DFT results

We ran PBEsol on Ta2AlC MAX phase and found that its cell volume (8 atoms) is 112.9 Å³.

When Ge1 O8 Si1 Sn2 in No. 10 is calculated with SevenNet-l3i5 (machine-learned potential), the volume of the unit cell is 127.9 Å³, the number of atoms in the cell is 12 and the volume per atom is 10.66 Å³.

We ran r²SCAN+rVV10 on beryllium aluminum fluoride (BeAlF5) in No. 9 and found that its cell volume is 294.0 Å³ and its number of formula units Z is 4.

When sulfur tetrabromide in No. 215 is calculated with r²SCAN+D4, the unit cell volume (20 atoms) is 689.2 Å³.

We ran r²SCAN+U on chromium titanium nitride (CrTiN2) in No. 166 and found that its volume of the conventional unit cell (hexagonal axes, Z = 3) is 111.6 Å³.

We ran PBE on Al4 As1 P3 in No. 38 and found that its cell volume V (16 atoms) is 344.0 Å³ and its volume per atom is 21.50 Å³.

When Br6 Cs2 Ge1 Pb1 in No. 87 is calculated with PET-OMAD-S (machine-learned potential), the volume of the unit cell is 719.8 Å³ and the number of atoms in the cell is 20.

When carborundum in No. 187 is calculated with PBE, the volume of the conventional unit cell is 18.22 Å³ and the number of atoms in the cell is 2.

We ran HSE06+D3 on Ca1 P1 S3 in No. 148 and found that its volume of the unit cell (hexagonal axes) is 728.8 Å³ and its number of atoms in the cell is 30.

We ran r²SCAN on Ca4 Se5 Sr2 Te1 in No. 5 and found that its unit cell volume (Z = 2) is 690.5 Å³.

When magnesium zinc oxide (MgZn2O3) in No. 139 is calculated with PBEsol, the unit cell volume (12 atoms) is 115.2 Å³.

When iron aluminum silicide (Fe2AlSi3) in No. 14 is calculated with r²SCAN, the volume of the unit cell is 310.3 Å³ and the number of atoms in the cell is 24.

We ran PBE0 on scandium gallium oxide (Sc4Ga2O9) in No. 36 and found that its conventional cell volume is 673.8 Å³ and its number of atoms in the cell is 60.

We ran PBEsol on Al5 As2 In1 P4 in No. 1 and found that its unit cell volume is 263.6 Å³ and its number of formula units Z is 1.

We ran PBE on Ge1 Hf1 Si1 Te6 in No. 3 and found that its volume of the conventional unit cell (9 atoms) is 442.4 Å³ and its volume per atom is 49.16 Å³.

We ran PBEsol on half-Heusler LuPtBi in F-43m and found that its volume of the conventional unit cell is 285.1 Å³ and its number of formula units Z is 4.

We ran r²SCAN on MgO in R-3m and found that its cell volume V (hexagonal axes, 48 atoms) is 449.8 Å³.

When titanium sulfide (TiS5) in No. 63 is calculated with r²SCAN+D4, the cell volume (Z = 4) is 490.6 Å³.

When C1 N4 Ta2 W3 in No. 156 is calculated with r²SCAN+D3(BJ), the conventional cell volume is 103.6 Å³ and the number of formula units Z is 1.

We ran PET-MAD-S 1.6 (machine-learned potential) on As2 In6 P1 Sb3 in No. 1 and found that its unit-cell volume (12 atoms) is 372.6 Å³.

We ran HSE06 on Bi12ZrO20 sillenite and found that its unit cell volume (66 atoms) is 1087 Å³ and its volume per atom is 16.47 Å³.

We ran PET-OMat-S (machine-learned potential) on magnesium cadmium zinc selenide (MgCdZn2Se4) in No. 8 and found that its conventional cell volume is 415.5 Å³, its number of formula units Z is 2 and its volume per atom is 25.97 Å³.

We ran PBE on spinel CdIn2Se4 in Fd-3m and found that its unit cell volume is 1539 Å³ and its number of formula units Z is 8.

We ran r²SCAN on Na4MgSiGeSe6 in P1 and found that its unit-cell volume (Z = 1) is 309.6 Å³.